Calculated properties

formula	symmetry	system	method	remark	result
orthorhombic BeV2Ta3Si3	Pnma	-	r2SCAN	-	shear modulus of elasticity 132 GPa; Young's modulus 328 GPa
Co2TaSi2	I4/mmm	-	OFR2	-	E_form -0.48 eV per atom
SnS2(0001)/SbI3(0001) heterojunction, coincidence cell 2	-	-	r2SCAN+rVV10 with HSE06 band edges	-	valence band discontinuity ΔEv (positive if higher in SnS2) -0.921 eV; conduction band discontinuity ΔEc (positive if higher in SnS2) -0.827 eV
rhombohedral In4P3Sb (11-20)	R3m	d_slab = 8.5 Å	SCAN+rVV10	-	surface EA 3.94 eV
trigonal Bi2Sn2KCs	P3m1	-	HSE06	-	calculated smallest direct gap 0.28 eV; calculated electronic band gap Eg with SOC included 0.15 eV; calculated lowest direct energy gap with spin–orbit effects 0.21 eV
hexagonal K7Cs6	P6_3/mmc	-	r2SCAN	-	K0 2 GPa
hexagonal Bi2Sc6As	P-62m	-	r2SCAN	-	atomic volume 22.9 Å³/atom
amorphous Si80Ge12P8 oxide	-	-	r2SCAN+rVV10	a learned potential made the glass; the cells have voids	mean Born charge of Ge 3.22 e; mean Born charge of O -1.58 e; mean Born charge of P 3.39 e; mean Born charge of Si 3.21 e
Au6Ag2In	C2/m	(001) surface, 8.2 Å film	HSE06	-	electronic DOS in a window of about ±0.2 eV centered on the Fermi energy 0.277 states/eV per atom
orthorhombic GeSeS	Pmm2	-	r2SCAN+rVV10	-	conduction-band effective mass along a 0.20 m_e; effective electron mass in the c direction 0.33 m_e; electron effective mass along b 0.42 m_e
SrRuFeO6	P312	-	r2SCAN	-	net spin moment 0.67 μB/atom
trigonal HgSnS2 (11-20)	P-3m1	d_slab = 5.4 Å	PBEsol	-	surface energy per unit area 0.46 J m⁻²
rhombohedral Al2Zn3SeS5 (10-10)	R3	-	r2SCAN+rVV10	-	surface energy per unit area 0.74 J m⁻²
monoclinic V6O13 (hexavanadium tridecaoxide)	C2/m	-	HSE06	-	calculated band gap in one spin channel 3.71 eV
tetragonal AlLaOSe2	P4/nmm	-	MGGAC	-	conduction-band effective mass 1.23 m_e
double perovskite UMgBa2O6	-	hole-type charge carriers	r2SCAN + SOC	The holes are so heavy that they may hop rather than move in bands, which the calculation assumes	maximum S²σ/τ at 300 K 26 ×10¹⁰ W/(m K² s); maximum S²σ/τ at 600 K 26 ×10¹⁰ W/(m K² s); maximum S²σ/τ at 900 K 26 ×10¹⁰ W/(m K² s)